Simulation summary

r2SCAN+rVV10 run on Ta8TeBr (space group Amm2) finished: unit cell volume (Z = 2) = 401.4 Å³
DFT (r2SCAN) run on Ag2CdO4 (space group I41/a) finished: unit-cell volume (28 atoms) = 346.4 Å³
DFT (r2SCAN) run on KAgNaIrH6 (space group F-43m) finished: unit-cell volume = 446.3 Å³, number of atoms in the cell = 40
HSEsol run on TiVWCo (space group Imm2) finished: unit-cell volume (8 atoms) = 105.7 Å³
SevenNet-0 (machine-learned potential) run on InAl2GaS6 (space group Cm) (remark: doubtful: it relaxed to a cell whose proportions differ from the given one's by over 8%) finished: unit-cell volume = 472.1 Å³, number of formula units Z = 2, volume per atom = 23.60 Å³
DFT (r2SCAN) run on Ag2Cu2PI (space group P4mm) finished: cell volume V (Z = 1) = 129.3 Å³, volume per atom = 21.55 Å³
SOGGA run on PdIn (space group Pm-3m) finished: unit cell volume (2 atoms) = 33.85 Å³, volume per atom = 16.93 Å³
DFT-PBEsol run on Ta2WSi2 (space group P4/mbm) finished: cell volume = 150.1 Å³, number of atoms in the cell = 10, volume per atom = 15.01 Å³